According to derived from HSE06, and from the study of self-trapping (r2SCAN, with the carrier's self-interaction removed), with any spin-orbit correction, HfGeO4 (space group C2) has a calculated bandgap with any SOC correction, minus the depth of the electron polaron level of 2.26 eV.
According to derived from HSE06, and from the study of self-trapping (r2SCAN, with the carrier's self-interaction removed), with any spin-orbit correction, dibismuth trimolybdenum dodecaoxide (Bi2Mo3O12) (space group Pbcn) has a calculated bandgap with any SOC correction, minus the depth of the electron polaron level of 1.58 eV.